crystal  space group  functional  result
ScTiAs₂  R-3m  r²SCAN  bare conduction-electron plasma energy Ep 3.76 eV; minimum unscreened plasma energy over polarizations 3.57 eV; lowest volume plasmon energy Ep 8.44 eV; solar absorptance of an opaque sample 54 %; T_vis of a 10 nm film 32 %; width of the hyperbolic region 0.00 eV
YPd₂CuAl₄  R-3m  r²SCAN  bare conduction-electron plasma energy Ep 5.26 eV; minimum unscreened plasma energy over polarizations 3.32 eV; lowest volume plasmon energy Ep 15.56 eV; −ε1/ε2 at 633 nm 0.35; solar absorptance of an opaque sample 39 %; T_vis of a 10 nm film 34 %
ScAu₂Al₂  P4/nmm  r²SCAN  bare conduction-electron plasma energy Ep 5.38 eV; minimum unscreened plasma energy over polarizations 4.71 eV; lowest volume plasmon energy Ep 10.93 eV; −ε1/ε2 at 633 nm 0.04; solar absorptance of an opaque sample 39 %; T_vis of a 10 nm film 29 %
YNiIr₂Si₂  Imma  r²SCAN  bare conduction-electron plasma energy Ep 2.92 eV; minimum unscreened plasma energy over polarizations 2.75 eV; lowest volume plasmon energy Ep 19.64 eV; solar absorptance of an opaque sample 49 %; T_vis of a 10 nm film 28 %; width of the hyperbolic region 0.00 eV